DFT results

- K3InBr4 (potassium indium bromide) (space group I4/mmm, tetragonal), (001)-plane biaxial strain: +2.4%: DFT-r2SCAN εzz (z normal to the (001) plane) -0.661 %